Q: What does r2SCAN meta-GGA give for YNi2Ge (P63/mmc, hexagonal)?
A: The energy width ΔE of the hyperbolic window is 0.00 eV and the absorptive part ε2 of the interband dielectric function averaged from 800 to 2500 nm is 14.